Task: estimate the r2SCAN+rVV10 result for MoAu2Pd2Te5 (space group P312, no. 149).
Answer: unit cell volume 956.8 Å³, number of formula units Z 4 and volume per atom 23.92 Å³

Task: estimate the r2SCAN result for Y7Ga16Sb (space group Cm).
Answer: unit cell volume 1022 Å³ and number of formula units Z 2

Task: estimate the r2SCAN+D3(BJ)-ATM+SOC result for SnAlAgS4 (space group I-4, no. 82).
Answer: unit cell volume 331.2 Å³ and number of formula units Z 2

Q: What does PET-OMat-S+D3(BJ) (machine-learned potential) give for Ga3NO3 (space group R-3m, no. 166)?
A: The unit cell volume (hexagonal axes, Z = 6) is 441.3 Å³.

Task: estimate the HSE06 result for Ga2ZnGeN4 (space group P1, no. 1).
Answer: unit cell volume (Z = 2) 182.1 Å³

Q: What does r2SCAN give for In2Ga5P4Sb3 (space group R3m, no. 160)?
A: The unit cell volume (hexagonal axes) is 1068 Å³ and the number of atoms in the cell is 42.

Q: What does r2SCAN+rVV10 give for alpha-arsenic triselenide?
A: The unit cell volume is 522.5 Å³ and the number of formula units Z is 4.

Q: What does r2SCAN give for InAu9Sb2 (space group P-3m1, no. 164)?
A: The unit cell volume is 230.2 Å³, the number of atoms in the cell is 12 and the volume per atom is 19.19 Å³.

Q: What does SevenNet-0 (machine-learned potential) give for VHfN2 (space group P4/mmm, no. 123)?
A: The unit cell volume is 42.08 Å³ and the number of formula units Z is 1.

Q: What does r2SCAN+rVV10 give for cobalt disilicide (CoSi2) (space group I4/mcm, no. 140)?
A: The unit cell volume (Z = 4) is 141.2 Å³.

Q: What does PBEsol give for SnInZn3Ag3 (space group Pm, no. 6)?
A: The unit cell volume is 146.2 Å³ and the number of atoms in the cell is 8.

Q: What does rev-vdW-DF2 give for BTe (space group Fmm2, no. 42)?
A: The unit cell volume is 337.9 Å³, the number of atoms in the cell is 16 and the volume per atom is 21.12 Å³.

Task: estimate the RPBE result for beta-strontium bromide.
Answer: unit cell volume (Z = 4) 443.2 Å³

Task: estimate the PBEsol result for Y3FeAl5 (space group P-62m) (remark: not the ground state).
Answer: unit cell volume 177.1 Å³ and number of formula units Z 1

Task: estimate the BEEF-vdW result for SiSTe (space group P21/c, no. 14).
Answer: unit cell volume 394.8 Å³ and number of atoms in the cell 12

Q: What does LDA give for IrMn (space group P4/mmm)?
A: The unit cell volume (Z = 1) is 24.48 Å³.